[r2SCAN] rock-salt YSb: cell volume V (Z = 4) = 238.6 Å³
[r²SCAN+rVV10] Ba3Zn2As4 (C2/m): cell volume V = 497.5 Å³, number of atoms in the cell = 18, volume per atom = 27.64 Å³
[PBE] orthorhombic PtSi (Pnma): unit cell volume (8 atoms) = 123.1 Å³
[r²SCAN+rVV10] WOI2 (C2/m): volume of the unit cell (32 atoms) = 881.3 Å³, volume per atom = 27.54 Å³
[PBEsol] NiSb2O6 (Cmmm): conventional cell volume = 407.8 Å³, number of formula units Z = 4
[PET-MAD-S 1.6 (machine-learned potential)] Sb2AsPF (C2/m): unit-cell volume = 481.3 Å³, number of atoms in the cell = 20, volume per atom = 24.07 Å³
[PBE] Hf2S (P63/mmc): unit-cell volume (Z = 2) = 117.3 Å³, volume per atom = 19.56 Å³
[PBE] NbVF6 (Fm-3m): cell volume = 526.4 Å³, number of formula units Z = 4, volume per atom = 16.45 Å³
[PET-OMat-S (machine-learned potential)] TaP (P-6m2): unit cell volume (Z = 1) = 31.88 Å³
[r2SCAN] YAl5As5Se (P1): volume of the conventional unit cell (12 atoms) = 235.0 Å³
[r²SCAN+rVV10] BaZnSnBi (I4/mmm): cell volume V = 498.4 Å³, number of atoms in the cell = 16
[vdW-DF-cx] D022 TaAl3: unit cell volume (8 atoms) = 125.6 Å³
[HSE06] Ba2InO3F (P4/nmm): conventional cell volume (14 atoms) = 242.8 Å³
[r²SCAN+rVV10] Rb3HfSbS2 (Cm): unit cell volume = 479.6 Å³, number of formula units Z = 2
[HSE06] NaGaTe2 (I-42d): volume of the conventional unit cell (16 atoms) = 546.9 Å³
[r²SCAN+U] LiNiFe2O4 (P-1): conventional cell volume = 75.44 Å³, number of atoms in the cell = 8
[HSE12s] V2MoRh (P4/mmm): conventional cell volume = 54.53 Å³, number of atoms in the cell = 4, volume per atom = 13.63 Å³
[r²SCAN+U] NaFe4In5Mo6O32 (P1): conventional cell volume (Z = 1) = 639.4 Å³
[optB86b-vdW] B1 TiC: unit cell volume (8 atoms) = 80.40 Å³, volume per atom = 10.05 Å³
[PBEsol] Sb2S5 (C2/c): cell volume V (Z = 4) = 663.6 Å³
[r²SCAN+D4] Zr2PTe2 (R-3m): volume of the conventional unit cell (hexagonal axes, 15 atoms) = 381.8 Å³
[optB86b-vdW] TiSnS4 (P-3m1): unit cell volume (Z = 1) = 126.2 Å³
[PET-OMat-S (machine-learned potential)] PtPdNi2Si2 (P3m1): unit cell volume = 80.68 Å³, number of formula units Z = 1
[r2SCAN] InGaTi5Sb7 (R3m): conventional cell volume (hexagonal axes) = 1102 Å³, number of atoms in the cell = 42, volume per atom = 26.24 Å³